Computed values

## Y3PdSn3 (space group C2/m)
r2SCAN results
elastic constant C46: 0.6 GPa

## rhombohedral K8Na3Tl13 (space group R-3m), neutral Na on the Tl site (Na_Tl) (next to 5 K, 1 Na and 6 Tl), calculated in a cell of 24 atoms
HLE17 results
density of states within about 0.4 eV of the Fermi energy: 0.422 states/eV per atom

## rhombohedral Ag3VSeS3 (space group R3m)
r2SCAN with spin–orbit coupling results
remark: The undoped crystal's own electrons and holes change the coefficient by 10 μV/K or more up to 10¹⁸ per cm³ at 600 K and up to 10¹⁹ at 900 K, and the second set's often at heavier doping and lower temperature too. Those values hang on the gap, and on giving electrons and holes the same relaxation time. r2SCAN usually makes a gap too narrow. HSE06 gives these bands a gap of 1.67 eV
intrinsic Seebeck coefficient at 600 K: 601 μV/K
intrinsic Seebeck coefficient at 900 K: 440 μV/K

## hexagonal Hf2ZnN (space group P63/mmc), at 3 GPa
HSE06 results
lowest optical phonon frequency at Γ (imaginary shown as negative): 49.16 1/cm

## tetragonal Hg3BeSe4 (space group I-42m)
r2SCAN+rVV10 results
crystal density: 7.59 g/cm^3
energy above the convex hull of competing phases: 38 meV/atom
atomization energy per atom: 2.50 eV per atom

## monoclinic Mg4Zn2Ga5 (space group P2/m)
r2SCAN results
main component V_zz of the EFG tensor at Zn: 4.72 ×10²¹ V/m²
quadrupole asymmetry parameter for zinc: 0.31
absolute value of the nuclear quadrupole coupling constant of zinc: 13.9 MHz
frequency of the uppermost Zn NQR line: 4.11 MHz

## tetragonal Ba2Pd4AuSb3 (space group P-4m2)
r2SCAN results
crystal density: 8.75 g/cm^3

## tetragonal ZnBe3O4 (space group I-42m)
r2SCAN results
rms atomic displacement of zinc per Cartesian direction at 0 K: 0.038 angstrom
rms atomic displacement of beryllium per Cartesian direction at 0 K: 0.058 angstrom
rms atomic displacement of oxygen per Cartesian direction at 0 K: 0.048 angstrom